With HISS, we obtain for ordered ZnGa0.5Al0.5 (space group C2/m) (at p = 8 GPa) a computed band gap of 0.00 eV.
When CdIn2Se2S2 (phase not stated) is measured, the band gap is 1.95 eV (298 K). Calculations on CdIn2Se2S2 (space group C2) with r2SCAN meta-GGA yield a bandgap (r2SCAN, SOC not included) of 1.66 eV.